Computed values

Calculations on Co<sub>8</sub>Zr<sub>3</sub>Mg (R3m, No. 160) with r²SCAN yield a largest atom-resolved magnetic moment of 1.51 μ_B, a saturation magnetisation μ_0M_s of 0.63 T, a Fermi-level spin polarization magnitude of 45 % and an energy by which FM order is favored over the best competing order of 34 meV per magnetic atom.
Calculations on silicon arsenide (P-3m1, No. 164) with r²SCAN+D4 yield an exfoliation energy per unit area of 15.1 meV Å⁻².
With r²SCAN, we obtain for PtY<sub>6</sub>P<sub>2</sub>S<sub>3</sub> (C2/m, No. 12) a L* (CIELAB colour) of 55, a CIE 1976 a* coordinate of 12, a color parameter b* of -2 and a C* (CIELAB color) of 12.
Calculations on Bi<sub>4</sub>PbTe<sub>7</sub> (P-3m1, No. 164) with HSE06 + SOC yield an undoped Seebeck coefficient at room temperature in the density-of-states scattering model of -90 μV K⁻¹, an undoped Seebeck coefficient at 600 K in the density-of-states scattering model of -106 μV K⁻¹ and an undoped Seebeck coefficient at 900 K in the density-of-states scattering model of -97 μV K⁻¹.
Calculations on GaPdHf (P-62c, No. 190) with r²SCAN yield a real dielectric function ε<sub>1</sub>(633 nm) of 5.1 and an imaginary part of the relative permittivity at 633 nm of 26.
With r²SCAN, we obtain for KPO2F2 (Pnma) a F 2p PDOS per atom integrated over occupied states of 5.5 and a fluorine 2p band centre (filled states only, valence band top at zero) of -4.98 eV.
Calculations on the 121Sb Mössbauer spectrum of Ca<sub>5</sub>Sb<sub>2</sub> (C2/c, No. 15) with r²SCAN+rVV10 yield a Sb Mössbauer shift δ (w.r.t. InSb) of 1.25 mm/s, a Sb quadrupole coupling constant of -2.95 mm/s, a V<sub>zz</sub>(Sb) of 6.74 ×10²¹ V/m² and a η<sub>Q</sub>(Sb) of 0.72.
With HSE, we obtain for BiSrBa<sub>2</sub>O<sub>6</sub> (R-3, No. 148) a computed bandgap energy of 0.41 eV.